| compound | symmetry | system | functional | remark | result | experimental value |
|---|---|---|---|---|---|---|
| PtSeS | P3m1 | - | r²SCAN+D4 | - | total magnetic moment per atom 0.00 μ_B/atom | - |
| C2/m CuAl(001)/Pm$\bar{3}$m BaNbO$_{3}$(100) interface | - | - | r²SCAN+rVV10 | - | interface separation energy 2.15 J m-2; shortest distance across the interface 1.97 Å; ΔΦ (CuAl relative to BaNbO$_{3}$) 2.03 eV | - |
| Pmmn CuTe(001) on Pnma MoO3(100) | - | - | r²SCAN+rVV10 | this method failed a lab check: work of separation | interface separation energy 0.302 J m-2 | - |
| cesium azide (CsN$_{3}$) | R$\bar{3}$m | - | WC | - | lowest zone-centre optic mode frequency (negative when imaginary) 102.0 cm⁻¹ | - |
| Ca$_{3}$AgAu$_{2}$ | Cmmm | - | r2SCAN meta-GGA | - | formation energy from the elements -0.64 eV/atom | - |
| RbCl2F | Cm | - | DFT (PBEsol) | - | m$_{e}$* 1.11 m₀ | - |
| Rb$_{4}$HI$_{3}$ | P2/c | - | r²SCAN+rVV10 | - | E$_{hull}$ 43 meV/atom; cohesive energy 2.56 eV/atom; crystal density 3.40 g/cm³; formation energy per atom including spin-orbit coupling -1.299 eV/atom | - |
| Y3Mg2Pd3In | Amm2 | - | r2SCAN meta-GGA | - | stiffness matrix element C$_{11}$ 98.7 GPa; stiffness matrix element C$_{12}$ 72.2 GPa; stiffness matrix element C$_{13}$ 74.3 GPa; stiffness matrix element C$_{22}$ 110 GPa; stiffness matrix element C$_{23}$ 62.6 GPa; stiffness matrix element C$_{33}$ 108 GPa | - |
| YBS$_{3}$O$_{12}$ | C2/c | boron vacancy, at the chemical potential limit most favorable to the defect | r²SCAN with HSE06 band edges | further charges may be stable | defect formation energy at the valence band maximum (q = +2) 1.82 eV; defect formation energy at the valence band maximum (q = +1) 2.74 eV; defect formation energy at the valence band maximum (q = 0) 4.55 eV; defect formation energy at the valence band maximum (q = -1) 6.17 eV; defect formation energy at the valence band maximum (q = -2) 8.42 eV; defect formation energy at the valence band maximum (q = -3) 12.59 eV | - |
| RbNa$_{2}$Sc$_{3}$Se$_{6}$ | Cm | - | DFT (PBEsol) | doubtful | hole effective mass (harmonic mean over directions) 0.410 m₀ | - |
| RbF$_{2}$ | I4/mmm | - | MS-PBEl | - | calculated VBM–CBM gap 0.00 eV | - |
| Ca5Se4Te | I4/m | neutral Se interstitial, 30-atom cell, from the pure elements | r²SCAN+rVV10 | - | formation energy 1.74 eV | - |
| Zr$_{2}$Zn$_{2}$Sn | Cm | - | r2SCAN meta-GGA | - | average volume per atom 19.0 Å^3/atom | - |
| Ta$_{6}$MnIn | Pm$\bar{3}$ | - | r2SCAN meta-GGA | - | bulk modulus B$_{0}$ 179 GPa | - |
| Pt3PdFe4 | P4mm | - | PET-OMat-S (machine-learned potential) | - | elastic tensor component C$_{44}$ 49.85 GPa; VRH Poisson's ratio 0.369; longitudinal sound speed in the polycrystalline material 4.274 km s⁻¹; polycrystalline transverse sound velocity 1.944 km s⁻¹; θ$_{D}$ from elastic constants 271.2 K | - |
| Ti$_{2}$GeSi | P2$_{1}$/m | - | r2SCAN meta-GGA | - | shear modulus of elasticity 91 GPa; elastic modulus (E) 226 GPa | - |
| HgCd$_{2}$O$_{3}$ | R$\bar{3}$m | lanthanum incorporated on the mercury sublattice, μ$_{i}$ fixed by the host's decomposition phases | r²SCAN with HSE06 band edges | further charges may be stable | defect formation energy at the valence band maximum (q = +1) 2.25 eV; defect formation energy at the valence band maximum (q = 0) 3.54 eV | - |
| Ba$_{2}$SrIn$_{2}$O$_{6}$ | I4/mmm | - | r2SCAN meta-GGA | - | ε(0) 20.9 | - |
| TiFeRuSi | F$\bar{4}$3m | titanium vacancy, at the chemical potential limit most favorable to the defect | r²SCAN with HSE06 band edges | - | defect formation energy at the valence band maximum (q = -4) 4.84 eV | - |
| Tl$_{2}$Sn$_{2}$S$_{5}$ | C2/c | - | r²SCAN+rVV10 and r²SCAN | - | Fröhlich α (electrons) 2.02; e⁻ polaron binding energy 47 meV; e⁻ polaron eff. mass 1.2 m₀; effective longitudinal optical phonon frequency 23 meV | - |
| V$_{4}$Mo | R$\bar{3}$m | - | DFT (PBEsol) | - | mean density of states in a window of roughly ±0.2 eV centred on E$_{F}$ 1.356 states/eV per atom | - |
| MgCd$_{2}$O$_{3}$ (010) | Cmc2$_{1}$ | - | r2SCAN meta-GGA | - | surface energy per unit area 1.09 J m-2 | - |
| MgB4O7 | Cmcm | (100) surface, ending in O over B, from the bulk band edges | r2SCAN meta-GGA | - | CBM depth below vacuum 2.53 eV | - |
| Rb$_{2}$AsF$_{5}$ | Cmcm | - | r2SCAN meta-GGA | - | E$_{hull}$ 0.0 meV/atom; cohesive energy 3.78 eV/atom; crystal density 4.03 g/cm³ | - |
| CaTi$_{2}$Pt$_{2}$ | I4/mmm | - | r2SCAN meta-GGA | metallic, and in good metals electrons carry most of the heat | Pugh ratio (K/G) 2.84; compressional wave velocity 4.55 km s⁻¹; transverse speed of sound 2.23 km s⁻¹; average sound velocity 2.50 km s⁻¹; characteristic Debye temperature Θ 274 K; κ$_{min}$ 0.68 W/(m·K) | - |
| Mg3Rh2Pd | Cmmm | - | r2SCAN meta-GGA | - | stiffness matrix element C$_{44}$ 74.6 GPa; stiffness matrix element C$_{55}$ 74.5 GPa; stiffness matrix element C$_{66}$ 50.6 GPa | - |
| Cu$_{2}$MgSiS$_{4}$ | I$\bar{4}$2m | silicon vacancy | HSE06 hybrid DFT | - | transition level ε(3−/4−) measured down from the CBM 0.54 eV | - |
| crystalline MoZr–a-ZrO$_{2}$ interface | - | - | r2SCAN meta-GGA | a learned potential made the glass; this method failed its lab check | effective workfunction Φ$_{eff}$ 3.860 eV | - |
| WRuIr$_{2}$ | Amm2 | - | TM | - | mean density of states in a window of roughly ±0.2 eV centred on E$_{F}$ 0.411 states/eV per atom | - |
| NaHSe | P4/nmm | - | rev-vdW-DF2 | - | formation energy from the elements -0.55 eV/atom | NaHSe (II, R-3m): formation enthalpy = -116.3 kJ/mol |
| C$_{20}$H$_{12}$FeN$_{8}$Pt | P$\bar{1}$ | - | r²SCAN+rVV10 | - | stiffness matrix element C$_{24}$ -1.4 GPa; stiffness matrix element C$_{25}$ 5.1 GPa; stiffness matrix element C$_{26}$ -1.2 GPa; stiffness matrix element C$_{34}$ -5.1 GPa; stiffness matrix element C$_{35}$ 4.7 GPa; stiffness matrix element C$_{36}$ -4.2 GPa | - |
| La$_{3}$Ni$_{2}$RuAl$_{3}$ | P$\bar{6}$2m | - | r2SCAN meta-GGA | - | average volume per atom 20.4 Å^3/atom | - |